Simulation summary

compound; space group; system; functional; remark; result; observed
TbHo3S6; P21/m; magnesium-on-holmium substitution, 2e site (0.16, 0.25, 0.58); HSE; 4f levels left out; "(+1/-1) CTL above the VBM 0.31 eV; (+1/-1) CTL below the CBM 1.58 eV"; -
ZrS3; P21/m; arsenic-on-sulfur substitution, 2e site (0.03, 0.25, 0.83); DD-RSH-CAM; -; "(+3/+2) CTL above the VBM 0.18 eV; (+3/+2) CTL below the CBM 2.06 eV; (+2/+1) CTL above the VBM 0.67 eV; (+2/+1) CTL below the CBM 1.57 eV; (+1/0) CTL above the VBM 1.30 eV; (+1/0) CTL below the CBM 0.94 eV"; -
6H-Ba4Ta2O9; P63/m; titanium-on-tantalum substitution; HSE; -; "(+1/-1) CTL above the VBM 1.51 eV; (+1/-1) CTL below the CBM 4.08 eV"; -
MgHgSn2P4; I-4; magnesium on the tin site, Wyckoff position 2d (0, 0.5, 0.75); r2SCAN+rVV10 with HSE06 band edges; further charges may be stable; "(-1/-2) CTL above the VBM 0.37 eV; (-1/-2) CTL below the CBM 0.98 eV"; -
YCuS2; Pnma; zirconium-on-yttrium substitution; DD-RSH-CAM; -; "(+1/0) CTL above the VBM 2.10 eV; (+1/0) CTL below the CBM 1.00 eV; (0/-1) CTL above the VBM 2.92 eV; (0/-1) CTL below the CBM 0.18 eV"; -
V2O3(SeO3)2; P21/c; molybdenum-on-vanadium substitution, 4e site (0.04, 0.17, 0.43); HSE; -; "(+1/0) CTL above the VBM 2.40 eV; (+1/0) CTL below the CBM 0.90 eV"; -
RbCu2VS4; Ama2; F on S's site, site 4b at 0.25 0.3 0.51; r2SCAN with HSE06 band edges; further charges may be stable; "(+1/0) CTL above the VBM 0.97 eV; (+1/0) CTL below the CBM 1.18 eV"; -
PbIBr; Pnma; bismuth-on-lead substitution; HSE; further charges may be stable; "(+1/-1) CTL above the VBM 2.38 eV; (+1/-1) CTL below the CBM 0.88 eV; (-1/-3) CTL above the VBM 2.68 eV; (-1/-3) CTL below the CBM 0.58 eV"; -
LaBi3Se6; P21/m; interstitial Se; r2SCAN+rVV10 with HSE06 band edges; further charges may be stable; "(0/-2) CTL above the VBM 1.17 eV; (0/-2) CTL below the CBM 0.40 eV"; -
α-quartz-type BAsO4; -; hydrogen interstitial; r2SCAN with HSE06 band edges; -; "(+1/-1) CTL above the VBM 3.99 eV; (+1/-1) CTL below the CBM 2.57 eV"; -
InNbO4; P2/c; N on O's site, site 4g at 0.29 0.4 0.06; r2SCAN with HSE06 band edges; -; "(+3/+2) CTL above the VBM 1.15 eV; (+3/+2) CTL below the CBM 3.65 eV; (0/-1) CTL above the VBM 2.13 eV; (0/-1) CTL below the CBM 2.67 eV"; -
open-framework Si (Si24); Cmcm; Ga on Si's site, site 8f at 0 0.43 0.16; HSE; -; "(0/-1) CTL above the VBM 0.03 eV; (0/-1) CTL below the CBM 1.00 eV"; "Si (Fd-3m): defect level above the valence band 0.071 eV (for Ga, acceptor, substitutional); Si (diamond, Fd-3m): defect level above the valence band 0.072 eV (single crystal, for Ga, acceptor)"